formula; space group; case; functional; remark; result
BaB2VO6; R-3; Hg substituting for B, 1 in 8; PBEsol; -; energy of substitution 6.39 eV
Mg2ScPaN4; P2/m; -; r²SCAN; -; "minimum Pa–N interatomic distance 2.22 angstrom; minimum Sc–N interatomic distance 2.23 angstrom; minimum Mg–N interatomic distance 2.29 angstrom"
CsTaS3; Cmc2_1, no. 36; -; G0W0 with spin-orbit coupling; -; calculated band gap 1.68 eV
MgIr2PtGaGe; Pnma; -; r²SCAN; -; atomic volume 15.4 Å3/atom
SrCaRh; Pmma, no. 51; -; r²SCAN; -; "mean net atomic charge of Sr from Bader analysis 1.17 e; mean net atomic charge of Ca from Bader analysis 1.00 e; mean net atomic charge of Rh from Bader analysis -2.18 e"
antimonselite (antimony triselenide); -; electrons as charge carriers; HSE06 + SOC; -; "S (300 K, doping 1e+18 cm⁻³) -500 μV K⁻¹; S (300 K, doping 1e+19 cm⁻³) -304 μV K⁻¹; S (300 K, doping 1e+20 cm⁻³) -125 μV K⁻¹; S (300 K, doping 1e+21 cm⁻³) -22 μV K⁻¹"
barium acetylide; I-4m2, no. 119; -; r²SCAN; -; atomic volume 26.9 Å3/atom
Bi2S3; C2/m; -; r²SCAN + SOC; The undoped crystal's own electrons and holes change the coefficient by 10 μV/K or more up to 10¹⁹ per cm³ at 600 K and up to 10²⁰ at 900 K, and the second set's often at heavier doping and lower temperature too. Those values, of which some even have their sign reversed, hang on the gap, and on giving electrons and holes the same relaxation time. r2SCAN usually makes a gap too narrow. HSE06 gives these bands a gap of 0.62 eV; "undoped thermopower at 300 K with ∇T along the direction of best electrical conduction -666 μV K⁻¹; undoped thermopower at 600 K with ∇T along the direction of best electrical conduction -418 μV K⁻¹; undoped thermopower at 900 K with ∇T along the direction of best electrical conduction -321 μV K⁻¹; Seebeck coefficient α without doping (second most conductive axis, T = 300 K) 312 μV K⁻¹; Seebeck coefficient α without doping (second most conductive axis, T = 600 K) -150 μV K⁻¹; Seebeck coefficient α without doping (second most conductive axis, T = 900 K) -98 μV K⁻¹"
Ti3Ta2NbMn3Ru3; Cmm2, no. 35; -; HSE06; -; atomic volume 14.2 Å3/atom
C10H8Cl2CuI2N2; P-1, no. 2; ε = +1.5% along [100], all other strain components zero; r²SCAN-L; -; maximum local spin moment 0.538 μB
Bi(01-12)/monolayer phosphorene; -; -; r²SCAN+rVV10; -; "unrelaxed separation energy per unit area 0.393 J/m2; vertical distance between the monolayer and the surface 3.327 angstrom; contact work function 4.092 eV; sheet-induced vacuum level shift 0.347 eV"
CaMg2Bi2(0001) [P-3m1] grown on MoSe2(0001) [P6_3/mmc]; -; -; r²SCAN+rVV10; -; "work of separation (WoS) 0.395 J/m2; minimum interfacial distance 2.88 angstrom; interface dipole (ID) -0.192 eV"
Zn6Ga; R-3, no. 148; -; r²SCAN; -; "interband contribution to ε2 at 3 eV 9.5; interband contribution to ε2 at 5 eV 1.8"
VCrMn2; Fm-3m, no. 225; -; r²SCAN; -; "magnetization 0.21 T; spin polarization ratio at the Fermi level 99 %"
KTbGeS4; P2_1, no. 4; -; HSE06; 4f levels left out; calculated band gap 3.43 eV
Hf3In; Pm-3m; -; PBEsol + SOC; -; "critical temperature for superconductivity with Coulomb parameter μ* = 0.10 0.23 K; critical temperature for superconductivity with Coulomb parameter μ* = 0.16 0.00 K"